Simulation summary

FeN₄ (C2/m, monoclinic) was studied in DFT-r2SCAN, where its 3d orbital population per Fe atom (occupied states) equals 6.5, its occupied Fe 3d band centre relative to EF equals -2.46 eV, its 2p orbital population per N atom (occupied states) equals 2.9 and its occupied N 2p band centre relative to EF equals -6.74 eV.
LiZn₂ScO₄ (I4̄2m, tetragonal) was studied in optB88-vdW, where its ΔHf equals -2.4 eV/atom.
Within r2SCAN + spin-orbit coupling, CaCr₂S₄ (Imma, orthorhombic) is found to have a μ₀M_spin of 0.51 T.
SrRhPtSi₂ (I4̄m2, tetragonal) was studied in DFT-r2SCAN, where its real dielectric function ε1(633 nm) equals -4.2 and its ε″(633 nm) equals 12.
Ba₂LaInSe₅ (Cmc2₁, orthorhombic) was studied in r2SCAN+rVV10 and r2SCAN, where its maximum thickness-shear electromechanical coupling coefficient k² equals 1.8 %, its maximum e31,f equals 0.29 C m⁻² and its max. energy harvesting FoM equals 0.77 GPa.
the monoclinic Ba₃P₁₄(010)/wurtz-stannite Cu₂CdSiS₄(110) interface was studied in r2SCAN+rVV10, where its ideal work of separation equals 0.713 J/m2, its smallest cross-interface atomic separation equals 2.22 angstrom and its interfacial dipole energy equals -0.0402 eV.
Sr₂PbSnO (P4/mmm, tetragonal) was studied in DFT-HSE06, where its computed VBM–CBM gap equals 0.0 eV.
Within DFT-HSE06, CrV3Se6 (P-1) is found to have a computed Eg^dir of 0.33 eV.
GeS (P2₁/m, monoclinic) was studied in r2SCAN+rVV10, where its NN Ge–S separation equals 2.41 angstrom.
SrPt₃Tl₂ (P6/mmm, hexagonal) was studied in DFT-PBEsol, where its softest optical mode frequency at q = 0 (negative if unstable) equals -57.42 cm⁻¹.
Sr₂Li₂STeF₂ (P4mm, tetragonal) was studied in r2SCAN+rVV10, where its computed min. direct gap equals 2.937 eV.
Within DFT-r2SCAN, YMg₃Rh (P2₁/m, monoclinic) is found to have a real dielectric function ε1(633 nm) of -8.6 and an ε″(633 nm) of 15.